Simulation summary

DFT-r2SCAN gives La2Pt4Ge3P [Pm] an electrons per atom (filled shells, Ge 4s) of 1.4, a band centre from the Fermi level (filled shells, Ge 4s) of -9.10 eV, an electrons per atom (filled shells, Ge 4p) of 2.7, a band centre from the Fermi level (filled shells, Ge 4p) of -3.78 eV, an electrons per atom (filled shells, P 3p) of 3.6 and a band centre from the Fermi level (filled shells, P 3p) of -4.78 eV. Stillinger-Weber (force field) predicts that ordered Hg0.4Zn0.6S0.4Te0.6 [No. 44] (uniaxial strain ∥ [100]: -1%) (remark: without LO-TO splitting) has a top optical phonon of 418 cm-1. DFT-r2SCAN gives ScZr3Ti2 [No. 189] a reflectance (450 nm) of 60 %, a reflectance (550 nm) of 58 %, a reflectance (633 nm) of 57 % and a reflectance (650 nm) of 57 %. r2SCAN+rVV10 gives the diamond-structured C(110)–Pd(111) interface (remark: this method failed its lab check) a work of separation of 4.26 J/m², a work of adhesion (at most twice the metal's surface energy) of 3.78 J/m² and a contact angle of 0 degrees. Experimentally, Pd on C (graphite) has a work of adhesion of 2.5 J/m² (1833 K, liquid metal, contact angle). r2SCAN+rVV10 gives Ca2LaCBi [No. 123] a states at the Fermi level of 0.32 per eV per atom. DFT-r2SCAN predicts that Ac3TaO7 [No. 63] has a calculated least direct gap of 4.10 eV and a calculated band gap with spin-orbit coupling of 3.86 eV. DFT-r2SCAN predicts that Hf3Fe4As4 [No. 6] has a sizes of spin moments (with spin-orbit coupling, Fe) of 2.54 μB. DFT-r2SCAN predicts that CsRbPaO4 [No. 107] has a nearest neighbours (Pa–O) of 2.01 Å, a nearest neighbours (Cs–O) of 2.95 Å and a nearest neighbours (Rb–O) of 3.07 Å. DFT-r2SCAN predicts that Ni2CuZn6 [No. 164] has an elastic constant (C11) of 236 GPa, an elastic constant (C12) of 105 GPa, an elastic constant (C13) of 73.3 GPa, an elastic constant (C33) of 226 GPa, an elastic constant (C44) of 28.8 GPa and an elastic constant (C14) of 44.2 GPa. PET-MAD-S 1.6 (machine-learned potential) gives Al2TiO5 [No. 58] ((010) biaxial strain, ε = +3%) a volume of 12 Å³/atom. DFT-PBEsol gives MnFe4PdPt2 [No. 47] a density of 12.25 g/cm³, a mean distance to the nearest neighbour of 2.618 Å, a lattice constant a of 3.795 Å, a lattice constant b of 5.244 Å, a lattice constant c of 5.280 Å and a mean distance from the Pt site to its 12 nearest neighbours of 2.650 Å. r2SCAN + SOC gives electron carriers in Na2CuP [No. 63] (remark: The undoped crystal's own electrons and holes change the coefficient by 10 μV/K or more up to 10¹⁸ per cm³ at 900 K, and the second set's often at heavier doping and lower temperature too. Those values hang on the gap, and on giving electrons and holes the same relaxation time. r2SCAN usually makes a gap too narrow. HSE06 gives these bands a gap of 1.31 eV) a highest power factor over relaxation time (300 K) of 9.1 ×10¹⁰ W/(m K² s), a highest power factor over relaxation time (600 K) of 31 ×10¹⁰ W/(m K² s) and a highest power factor over relaxation time (900 K) of 56 ×10¹⁰ W/(m K² s). DFT-PBEsol predicts that CrVHfN3 [No. 156] has a net moment of 0.4 μB/atom. HSE06 + SOC gives Ag2HgGeTe2S2 [No. 5] a undoped conductivity over relaxation time (best conducting, 600 K) of 0.0024 ×10¹⁸ per Ω m s, a undoped conductivity over relaxation time (best conducting, 900 K) of 0.055 ×10¹⁸ per Ω m s, a undoped conductivity over relaxation time (second, 600 K) of 0.0022 ×10¹⁸ per Ω m s, a undoped conductivity over relaxation time (second, 900 K) of 0.050 ×10¹⁸ per Ω m s, a undoped conductivity over relaxation time (third, 600 K) of 0.0017 ×10¹⁸ per Ω m s and a undoped conductivity over relaxation time (third, 900 K) of 0.043 ×10¹⁸ per Ω m s. r2SCAN+rVV10 with HSE06 band edges predicts that a Rh(111)/SrMg2N2(0001) Schottky contact (remark: this method failed a lab check: a barrier's change between two metals on one substrate) has an electron barrier of 2.07 eV and a hole barrier of 0.877 eV. DFT-HSE06 predicts that Np(HPO3)2 [C2/m] has a calculated band gap of 3.9 eV. DFT-r2SCAN predicts that Mn3PdP2 [No. 26] has a nearest neighbours (Mn–P) of 2.29 Å and a nearest neighbours (Pd–P) of 2.39 Å. r2SCAN+rVV10 shifted to the HSE06 gap predicts that KAgIBr6 [P1] has a calculated onset above band gap of 0.03 eV, an onset of direct absorption at 10 per μm of 1.06 eV and an efficiency of an ideal solar cell 0.5 μm thick by direct absorption of 30.6 %. DFT-r2SCAN predicts that ordered Zr0.5Ti0.5NiSn [No. 6] has a shear modulus of 77.6 GPa, a Young's modulus of 195 GPa, a Poisson ratio of 0.26, a density of 7.54 g/cm³, a hydrostatic bulk modulus of 134 GPa and a universal anisotropy index of 0.04. r2SCAN+rVV10 predicts that BaY2O2 [No. 139] has a field gradient's asymmetry (Ba) of 0.00 and a field gradient's asymmetry (Y) of 0.00. r2SCAN+rVV10 predicts that Fddd TiSi2(111) on P-4m2 CdZnTe2(100) [zincblende (110)] (remark: this method failed a lab check: work of separation) has a work of separation of 0.641 J/m². Boltzmann equation in r2SCAN+U predicts that NiGe(BO3)2 [R-3] (temperature: 300) has a mean width of the phonons, as a share of their frequency, at 300 K by the Boltzmann equation in r2SCAN+U of 0.86 % and a share of the lattice thermal conductivity that is tunnelling between modes at 300 K by the Boltzmann equation in r2SCAN+U of 1.31 %. DFT-PBE gives full-Heusler Co2TiSi a spin moment of Co of 1.02 μB and a spin moment of Ti of 0.00 μB. DFT-r2SCAN gives Mo2B(111) surface [No. 87] a surface energy of 3.4 J/m2. r2SCAN with HSE06 band edges predicts that the interface between K and CdTe(001) (remark: this method failed a lab check: a barrier's change between two contacts on one III–V crystal; this method failed a lab check: a barrier's change between two nitrides or other such compounds on Si or Ge) has an electron barrier of 0.602 eV and a hole barrier of 0.641 eV. DFT-HSE06 predicts that Cd3AsCl3 [No. 62] has a calculated band gap of 2.5 eV. HISS gives ordered In0.5GaAl0.5NSb [No. 6] a volume of 20 Å³/atom. MS-B86bl predicts that LaCoGe3 [I4mm] has an energy of formation of -0.7 eV/atom. DFT-r2SCAN predicts that Ba2ZnGa [P21/m] has an elastic constant (C46) of 1.9 GPa. DFT-r2SCAN gives SrSc2S4 [Cmcm] a hole mass (along c) of 0.69 m_e, a hole mass (along a) of 1.4 m_e and a hole mass (along b) of 1.5 m_e. DFT-HSE06 gives SrCa2WO6 [No. 146] an electronic permittivity of 3.67, a lowest optical vibration at Γ of 128 cm⁻¹ and a highest vibration at Γ, with the longitudinal shift of 830 cm⁻¹. DFT-r2SCAN gives LaRu2Al3 [No. 63] a plasma frequency of 3.30 eV, a rms Fermi velocity of 3.48 ×10⁵ m/s, a resistivity times mean free path of 17.0 ×10⁻¹⁶ Ω m², a lowest plasma frequency of 3.09 eV, a highest plasma frequency of 3.68 eV and a resistivity times mean free path along best axis of 14.0 ×10⁻¹⁶ Ω m².